First-principles data

r²SCAN+rVV10 run on monoclinic Tl2BiSbTe4 (space group P2/m, no. 10) finished: occupied Te 5p band centre relative to the VBM = -2.53 eV
DFT (r2SCAN) run on monoclinic CuCrZrS4 (space group Cm, no. 8) finished: occupied S 3p band centre relative to the VBM = -3.32 eV
r²SCAN+rVV10 run on orthorhombic BaLaAgTe3 (space group Cmcm, no. 63) finished: occupied La 4f band centre relative to the VBM = -1.06 eV, Te 5s orbital occupancy per atom = 1.8, occupied Te 5s band centre relative to the VBM = -10.34 eV, Te 5p orbital occupancy per atom = 4.9, occupied Te 5p band centre relative to the VBM = -1.86 eV
r²SCAN+rVV10 run on Fr4FeGa3S8 (space group P1) finished: occupied S 3p band centre relative to the VBM = -1.79 eV
r²SCAN+rVV10 run on monoclinic HgIn2SnI4 (space group C2/m, no. 12) finished: occupied Sn 5s band centre relative to the VBM = -5.88 eV, Sn 5p orbital occupancy per atom = 1.7, I 5p orbital occupancy per atom = 5.2, occupied I 5p band centre relative to the VBM = -2.58 eV
r²SCAN+rVV10 run on rhombohedral K3Tl3SnBr8 (space group R-3m, no. 166) finished: occupied Sn 5s band centre relative to the VBM = -4.71 eV, Sn 5p orbital occupancy per atom = 1.4, Br 4p orbital occupancy per atom = 5.5, occupied Br 4p band centre relative to the VBM = -1.89 eV
r²SCAN+rVV10 run on rhombohedral Rb4NaTl3I8 (space group R-3m, no. 166) finished: occupied I 5p band centre relative to the VBM = -1.10 eV
r²SCAN+rVV10 run on monoclinic RbPaCl5 (space group C2/c, no. 15) finished: occupied Cl 3p band centre relative to the VBM = -4.00 eV
r²SCAN+rVV10 run on monoclinic Cu2Ge3Te4 (space group C2/m, no. 12) finished: occupied Te 5s band centre relative to the VBM = -11.63 eV, Te 5p orbital occupancy per atom = 4.3, occupied Te 5p band centre relative to the VBM = -3.26 eV
r²SCAN+rVV10 run on SiTeCl (space group C2/m) finished: occupied Cl 3p band centre relative to the VBM = -3.93 eV
r²SCAN+rVV10 run on rhombohedral Tl3TiSb3S8 (space group R-3m, no. 166) finished: occupied Sb 5s band centre relative to the VBM = -8.27 eV, Sb 5p orbital occupancy per atom = 2.3, S 3p orbital occupancy per atom = 4.6, occupied S 3p band centre relative to the VBM = -3.07 eV
r²SCAN+rVV10 run on monoclinic LaAgSnSe3 (space group P2_1/m, no. 11) finished: occupied Sn 5s band centre relative to the VBM = -5.52 eV, Sn 5p orbital occupancy per atom = 1.7, Se 4p orbital occupancy per atom = 4.6, occupied Se 4p band centre relative to the VBM = -2.62 eV
r²SCAN+rVV10 run on Na3Sc3TiTe8 (space group R-3m) finished: occupied Te 5p band centre relative to the VBM = -2.50 eV
r²SCAN+rVV10 run on orthorhombic RbLuCdSe3 (space group Cmcm, no. 63) finished: occupied Cd 4d band centre relative to the VBM = -8.19 eV, Se 4p orbital occupancy per atom = 4.9, occupied Se 4p band centre relative to the VBM = -1.83 eV
r²SCAN+rVV10 run on monoclinic K3CrPu2Se6 (space group C2/m, no. 12) finished: occupied Pu 5f band centre relative to the VBM = -0.85 eV, Se 4p orbital occupancy per atom = 4.7, occupied Se 4p band centre relative to the VBM = -2.73 eV
r²SCAN+rVV10 run on LiZnIn2Br5 (space group Cmc21) finished: occupied Br 4p band centre relative to the VBM = -3.18 eV
r²SCAN+rVV10 run on RbLa2AgS4 (space group Cmcm) finished: occupied La 4f band centre relative to the VBM = -1.25 eV, S 3p orbital occupancy per atom = 4.9, occupied S 3p band centre relative to the VBM = -1.86 eV
r²SCAN+rVV10 run on K3GdCl6 (space group P21/c) finished: occupied Cl 3p band centre relative to the VBM = -0.84 eV
DFT (r2SCAN) run on monoclinic La(SeH)2Cl (space group P2_1/m, no. 11) finished: occupied Se 4p band centre relative to the VBM = -2.29 eV, Cl 3p orbital occupancy per atom = 5.4, occupied Cl 3p band centre relative to the VBM = -3.44 eV
r²SCAN+rVV10 run on tetragonal Na2PbCdTe4 (space group I-4, no. 82) finished: occupied Te 5s band centre relative to the VBM = -10.28 eV, Te 5p orbital occupancy per atom = 4.8, occupied Te 5p band centre relative to the VBM = -1.49 eV
r²SCAN+rVV10 run on K2MgSnS4 (space group I-4) finished: occupied S 3p band centre relative to the VBM = -1.29 eV
r²SCAN+rVV10 run on Cs2SrPbSb2 (space group Ibam) finished: occupied Sb 5s band centre relative to the VBM = -8.49 eV, Sb 5p orbital occupancy per atom = 4.3, occupied Sb 5p band centre relative to the VBM = -1.67 eV
r²SCAN+rVV10 run on CsTlTiTe3 (space group C2/c) finished: occupied Ti 3d band centre relative to the VBM = -2.04 eV, Te 5s orbital occupancy per atom = 1.8, occupied Te 5s band centre relative to the VBM = -10.65 eV, Te 5p orbital occupancy per atom = 4.6, occupied Te 5p band centre relative to the VBM = -2.06 eV
r²SCAN+rVV10 run on orthorhombic Cs2InSb (space group Amm2, no. 38) finished: occupied Sb 5s band centre relative to the VBM = -8.33 eV, Sb 5p orbital occupancy per atom = 4.0, occupied Sb 5p band centre relative to the VBM = -1.35 eV
r²SCAN+rVV10 run on monoclinic RbAgHfTe3 (space group P2_1/m, no. 11) finished: occupied Te 5s band centre relative to the VBM = -11.22 eV, Te 5p orbital occupancy per atom = 4.7, occupied Te 5p band centre relative to the VBM = -2.68 eV
r²SCAN+U run on hexagonal TlCoCl3 (space group P6_3/mmc, no. 194) finished: occupied Cl 3p band centre relative to the VBM = -1.92 eV
r²SCAN+rVV10 run on monoclinic K2PbS2 (space group P2_1/c, no. 14) finished: occupied S 3p band centre relative to the VBM = -1.42 eV
r²SCAN+rVV10 run on monoclinic Ba2ThI8 (space group C2/m, no. 12) finished: occupied I 5p band centre relative to the VBM = -1.35 eV
r²SCAN+rVV10 run on Fr2SnAt2Cl2 (space group I4/mmm) finished: occupied Cl 3p band centre relative to the VBM = -3.59 eV
r²SCAN+rVV10 run on orthorhombic LaScTe3 (space group Pnma, no. 62) finished: occupied Te 5s band centre relative to the VBM = -10.81 eV, Te 5p orbital occupancy per atom = 4.6, occupied Te 5p band centre relative to the VBM = -2.42 eV
r²SCAN+rVV10 run on orthorhombic SrBi2Te4 (space group Cmcm, no. 63) finished: occupied Te 5p band centre relative to the VBM = -1.80 eV
r²SCAN+rVV10 run on orthorhombic KCuCm2Se4 (space group Cmcm, no. 63) finished: ε_5f − E_VBM (Cm, occupied states) = -3.09 eV, Se 4p orbital occupancy per atom = 4.7, occupied Se 4p band centre relative to the VBM = -2.61 eV